Within HSE06, Ge₃PbSi (Imm2, no. 44) is found to have a unit cell volume (20 atoms) of 507.9 Å³. Hf2ReH (Immm) was studied in rev-vdW-DF2, where its unit cell volume equals 118.1 Å³ and its number of formula units Z equals 2. Within MACE-MPA-0 (machine-learned potential), rock-salt tin selenide is found to have a unit cell volume (Z = 4) of 221.0 Å³ and a volume per atom of 27.62 Å³. Within MACE-MPA-0+D3(BJ) (machine-learned potential), AuH₄NS₄W (I-4, no. 82) is found to have a unit cell volume (Z = 2) of 356.9 Å³. Within PBEsol, AgBiIn₂NiSb (C2, no. 5) is found to have a unit cell volume of 255.9 Å³ and a number of formula units Z of 2. Within r2SCAN, NaAu3O4 (P21/c) is found to have a unit cell volume (16 atoms) of 229.0 Å³ and a volume per atom of 14.31 Å³. rock-salt cadmium telluride was studied in r2SCAN, where its unit cell volume (8 atoms) equals 224.0 Å³ and its volume per atom equals 28.00 Å³. BaC₅Ga₄ (P-42m, no. 111) was studied in r2SCAN+rVV10, where its unit cell volume equals 177.3 Å³, its number of formula units Z equals 1 and its volume per atom equals 17.73 Å³. Ag₂F₅Pd (C2/m, no. 12) was studied in SevenNet-l3i5 (machine-learned potential), where its unit cell volume equals 243.7 Å³, its number of formula units Z equals 2 and its volume per atom equals 15.23 Å³. Within GAM, NRuV₃ (Pm-3m, no. 221) is found to have a unit cell volume (5 atoms) of 60.04 Å³. Within MACE-MPA-0+D3(BJ) (machine-learned potential), HfO₈SnTi₂ (Imm2, no. 44) is found to have a unit cell volume (Z = 2) of 275.7 Å³. Within LDA, Br₅Cs₂IPb₂ (Cmmm, no. 65) is found to have a unit cell volume (20 atoms) of 793.5 Å³. Within r2SCAN+rVV10, GeTe (Cmcm) is found to have a unit cell volume of 221.0 Å³ and a number of atoms in the cell of 8. Within SevenNet-0 (machine-learned potential), L12 Au3Ni (Pm-3m) is found to have a unit cell volume of 65.43 Å³ and a number of formula units Z of 1. Al₂Cu₅Pd (Pbam, no. 55) was studied in r2SCAN, where its unit cell volume (Z = 2) equals 200.2 Å³. Within r2SCAN+rVV10, BaZn2O3 (Cmc21) is found to have a unit cell volume of 352.8 Å³ and a number of atoms in the cell of 24. CuGePTe (R3m, no. 160) was studied in SevenNet-0 (machine-learned potential), where its unit cell volume (hexagonal axes) equals 283.4 Å³, its number of atoms in the cell equals 12 and its volume per atom equals 23.62 Å³. MoW3O12 (P4) was studied in r2SCAN, where its unit cell volume equals 216.7 Å³, its number of formula units Z equals 1 and its volume per atom equals 13.54 Å³. Bi₃Sb₅ (Cm, no. 8) was studied in PBE, where its unit cell volume (16 atoms) equals 543.2 Å³. FeNiPd₂ (P4/mmm, no. 123) was studied in MACE-MPA-0 (machine-learned potential), where its unit cell volume (4 atoms) equals 54.65 Å³. Within r2SCAN, Cs₂F₂H₄Si (C2/m, no. 12) is found to have a unit cell volume (Z = 2) of 301.0 Å³. Within HSE06+D3(BJ), HfNbS4 (P2/m) is found to have a unit cell volume (Z = 1) of 115.8 Å³ and a volume per atom of 19.30 Å³. Within HSE06, AlAsCa₂Si (P6₃/mmc, no. 194) is found to have a unit cell volume (Z = 2) of 247.1 Å³. KNaPRb (P6₃mc, no. 186) was studied in rVV10, where its unit cell volume equals 258.3 Å³, its number of atoms in the cell equals 8 and its volume per atom equals 32.28 Å³. BiCaLi (I4/mmm, no. 139) was studied in PBEsol, where its unit cell volume equals 322.8 Å³ and its number of atoms in the cell equals 12. AlSc₄Zr (P4/mmm, no. 123) was studied in PBEsol, where its unit cell volume (Z = 1) equals 130.8 Å³. A15 GaMo₃ was studied in LDA, where its unit cell volume equals 116.0 Å³ and its number of formula units Z equals 2. Within optB88-vdW, Mo₂Ta₃W (P4/mmm, no. 123) is found to have a unit cell volume (6 atoms) of 101.0 Å³ and a volume per atom of 16.84 Å³. PbPdTl₂ (Cmce, no. 64) was studied in r2SCAN, where its unit cell volume (Z = 8) equals 826.2 Å³. CaPtSi (P2₁3, no. 198) was studied in BEEF-vdW, where its unit cell volume equals 262.4 Å³ and its number of formula units Z equals 4. Within PET-OMAD-S (machine-learned potential), CaMgSn (F-43m, no. 216) is found to have a unit cell volume of 354.0 Å³, a number of atoms in the cell of 12 and a volume per atom of 29.50 Å³. In₂Ni₂SbSn (P-4m2, no. 115) was studied in MACE-MPA-0 (machine-learned potential), where its unit cell volume equals 123.4 Å³ and its number of formula units Z equals 1.